Calculated properties

| Crystal | Symmetry | Functional | Result |
|---|---|---|---|
| NaKS2 | P-62m | r2SCAN+rVV10 | mean Bader basin volume V_Bader of K 20.9 Å3; mean Bader basin volume V_Bader of Na 10.5 Å3; mean Bader basin volume V_Bader of S 36.3 Å3 |
| SrLaMnO4 | I4mm | r2SCAN+U | mean Bader basin volume V_Bader of Sr 15.9 Å3; mean Bader basin volume V_Bader of La 18.2 Å3; mean Bader basin volume V_Bader of Mn 7.5 Å3; mean Bader basin volume V_Bader of O 13.2 Å3 |